formula & symmetry & method & cell volume V (Z = 2) [Å³] \\
\hline
ZnCaOSe & P6$_{3}$mc & DFT (r2SCAN) & 149.6 \\